Simulation summary

Within DFT (r2SCAN), ScNi3Zn9 (C2/m) is found to have a DOS at the Fermi level of 0.38 per eV per atom. Within DFT (r2SCAN), Ca3Pd2Ag (P4/mmm) is found to have a DOS at the Fermi level of 0.30 per eV per atom. Within DFT (r2SCAN), La2IrZnIn (P21/m) is found to have a DOS at the Fermi level of 0.56 per eV per atom. Within DFT (r2SCAN), ordered Ta2.5Nb0.5Mn2 (P4/mmm) is found to have a DOS at the Fermi level of 0.39 per eV per atom.